DFT results

At the r2SCAN+rVV10 level, P63/mmc Lu(0001) on P21/c La2SiO5(10-1) shows a minimum distance across the interface d_min of 2.14 Å and an interface dipole barrier of 1.60 eV.

According to PBEsol, the (100) surface of Pd3InSn (C2/m) (19.4 Å film) has a surface energy per unit area of 1.0 J m⁻².

According to r²SCAN, CaIrO4 (Pbcn) has a bulk elastic modulus of 96 GPa.

According to PBEsol + SOC, hafnium zirconium nitride (Hf₂ZrN) (#65) has an electron-phonon coupling strength of 0.25, a percentage of the electron-phonon coupling constant λ from the three lowest branches of 33 %, a superconducting T_c of 0.00 K, a T_c (anisotropic) of 0.00 K, a γ (with electron-phonon mass enhancement) of 4.5 mJ/(K² mol of formula units) and a DOS at E_F summed over both spin channels of 0.38 per eV per atom.